triclinic CaP3 (calcium triphosphide) (P-1) was studied in r2SCAN, where its elastic constant C45 equals -8.6 GPa, its elastic constant C46 equals 10.2 GPa and its elastic constant C56 equals 6.2 GPa. trigonal Al3GaInScP6 (P3) was studied in LDA, where its electron band mass equals 0.52 mₑ. trigonal PdCsO6Br (P312) was studied in HSE06, where its calculated band gap equals 3.02 eV. The (10-14) surface plane of rhombohedral ZnDyPO (R-3m) (terminated by ZnO over P) was studied in r2SCAN, where its surface energy per unit area equals 0.70 J/m². K2RuF5 (C2/m) was studied in r2SCAN, where its calculated band gap equals 0.86 eV. Within r2SCAN, orthorhombic PbAg2GeS4 (Ama2) is found to have a mean Ag Bader volume of 20.6 Å³, a mean Pb Bader volume of 25.1 Å³, a mean Ge Bader volume of 12.5 Å³ and a mean S Bader volume of 25.9 Å³. Within r²SCAN+rVV10, triclinic C8H20Ga2O2 (P-1) is found to have a hole mass mh at 6° off the b-axis of 3.4 mₑ and a hole effective mass mh* at 9° from the (100) normal of 12 mₑ. Within r2SCAN, tetragonal CuNi3Sc2Si4 (P-4m2) is found to have a Sc 3d PDOS at EF (states/eV/Sc atom) of 0.60, a Ni 3d PDOS at EF (states/eV/Ni atom) of 0.36, a Cu 3d PDOS at EF (states/eV/Cu atom) of 0.13 and a Si 3p PDOS at EF (states/eV/Si atom) of 0.27.